First-principles data

DFT-r2SCAN predicts that the As_Ga + Ga_As antisite pair in zinc-blende GaAs (F-43m) (charge: 0) has a close anti-site pair energy of 2.64 eV.